{"formula": "rhombohedral Y2BiSb", "sg": "R-3m, rhombohedral", "xc": "r2SCAN+rVV10", "electronic density of states at the Fermi level N(EF) [per eV per atom]": 0.12}
{"formula": "orthorhombic La2Au5Al8Si2", "sg": "Cmmm, orthorhombic", "xc": "r2SCAN meta-GGA", "EFG tensor eigenvalue Vzz for La [×10²¹ V/m²]": 5.80, "size of the La NMR quadrupolar coupling CQ [MHz]": 28.9, "highest ν_NQR(La) [MHz]": 6.19, "EFG tensor eigenvalue Vzz for Si [×10²¹ V/m²]": 3.03, "EFG asymmetry parameter η at the Si site": 0.19}
{"formula": "trigonal Rb2Y2TeS3", "sg": "P3m1, trigonal", "xc": "HSE06 hybrid DFT", "calculated E_gap [eV]": 1.73}
{"formula": "trigonal RbAgPuBr6", "sg": "P-31c, trigonal", "xc": "r2SCAN+U", "average net Bader charge per Rb atom [e]": 0.88, "average net Bader charge per Ag atom [e]": 0.56, "average net Bader charge per Pu atom [e]": 2.13, "average net Bader charge per Br atom [e]": -0.59}
{"formula": "tetragonal LiNbWO6", "sg": "P-421m, tetragonal", "xc": "r2SCAN meta-GGA", "remark": "signs depend on the cell's orientation", "Pockels tensor component r41 [pm/V]": -56.4, "Pockels tensor component r63 [pm/V]": -0.72}
{"formula": "monoclinic Ag8Zn4In", "sg": "C2/m, monoclinic", "xc": "r2SCAN meta-GGA", "ratio of absorption cross-section to particle volume for a small sphere suspended in water at wavelengths of 400 to 700 nm [μm²/μm³]": 17, "ratio of absorption cross-section to particle volume for a small sphere suspended in water at wavelengths of 700 to 1350 nm [μm²/μm³]": 1.8}
{"formula": "monoclinic Ag2Ti4O9", "sg": "C2/m, monoclinic", "case": "fluorine-on-oxygen substitution, site 4i at 0.48 0 0.14", "xc": "r2SCAN with HSE06 band edges", "remark": "further charges may be stable", "unpaired electron number in the q = +1 state": 0.00, "unpaired electron number in the q = 0 state": 1}
{"formula": "Nb5Pt", "sg": "Cmmm", "xc": "DFT-LDA", "remark": "doubtful: it includes the strain energy of another functional's geometry", "E_f [eV/atom]": -0.24}